DFT results

According to DFT (r2SCAN), orthorhombic Lu2Te3 (Fddd) has a m*_DOS,e of 0.90 m0, a m*_DOS,h of 0.86 m0, a minimum energy separation to the next conduction band for states near the CBM of 0.00 eV, a smallest principal value of the conduction-band effective mass tensor of 0.32 m0, a maximum directional electron effective mass of 0.36 m0 and a splitting between the spin-up and spin-down conduction band minima of 0.00 eV. According to r²SCAN, without spin-orbit coupling, at 300 K, orthorhombic Cu2MgSiS4 (Pmn21) has a m*_DOS,e of 0.29 m0 and a m*_DOS,h of 1.61 m0.